1. Pd3TeO6 (C2/m), temperature: 300: r²SCAN largest eigenvalue of κ_lat (r2SCAN, phonon BTE, T = 300 K) 22.28 W/mK, lattice contribution to the thermal conductivity at 300 K (directional average, single isotope per element, r2SCAN + BTE) 19.45 W/mK, four-phonon contribution to the total scattering rate of heat-carrying phonons at 300 K (BTE, r2SCAN) 7.3 %, phonon mean free path at 50% cumulative lattice thermal conductivity at 300 K (BTE, r2SCAN) 47.2 nm, r2SCAN phonon thermal conductivity in the a direction at 300 K from Boltzmann transport theory 17.70 W/mK, b-axis lattice thermal conductivity at 300 K from the Boltzmann transport equation with r2SCAN 22.28 W/mK